Computed values

| formula | symmetry | theory | result |
|---|---|---|---|
| CsDyZnSe3 | Cmcm | r2SCAN+rVV10 and r2SCAN | Frohlich constant for electrons 2.12; electron polaron binding energy 46 meV; e⁻ polaron eff. mass 0.95 m_0; Fröhlich α (holes) 2.27; hole polaron binding energy 49 meV; hole effective mass including the polaron correction 1.1 m_0 |
| Li3TaO4 | P2/c | r2SCAN | Frohlich constant for electrons 6.19; Fröhlich α (holes) 5.72; average LO phonon energy 81 meV |
| Mg3P2 | Ia-3, No. 206 | r2SCAN | Frohlich constant for electrons 0.633; electron polaron binding energy 31 meV; e⁻ polaron eff. mass 0.37 m_0; Fröhlich α (holes) 1.29; hole polaron binding energy 64 meV; hole effective mass including the polaron correction 2.0 m_0 |
| AlGaMgTe2Se2 | P1, No. 1 | r2SCAN+rVV10 and r2SCAN | Frohlich constant for electrons 0.633; electron polaron binding energy 21 meV; e⁻ polaron eff. mass 0.46 m_0; Fröhlich α (holes) 1.06; hole polaron binding energy 35 meV; hole effective mass including the polaron correction 1.1 m_0 |
| cubic pyrochlore Ta2Ca2O7 | - | r2SCAN | Frohlich constant for electrons 2.50; electron polaron binding energy 200 meV; e⁻ polaron eff. mass 1.3 m_0; Fröhlich α (holes) 4.24; hole polaron binding energy 349 meV; hole effective mass including the polaron correction 7.2 m_0 |
| Cu2SiS3 | Imm2 | r2SCAN | Frohlich constant for electrons 0.272; electron polaron binding energy 13 meV; e⁻ polaron eff. mass 0.44 m_0; Fröhlich α (holes) 0.477; hole polaron binding energy 23 meV; hole effective mass including the polaron correction 1.3 m_0 |
| alpha-P3N5 | C2/c | r2SCAN | Frohlich constant for electrons 2.12; electron polaron binding energy 202 meV; Fröhlich α (holes) 1.91; hole polaron binding energy 185 meV; hole effective mass including the polaron correction 1.5 m_0; average LO phonon energy 96 meV |
| Ca3LiSbO6 | R-3c, No. 167 | r2SCAN | Frohlich constant for electrons 2.31; electron polaron binding energy 153 meV; e⁻ polaron eff. mass 0.73 m_0; average LO phonon energy 64 meV |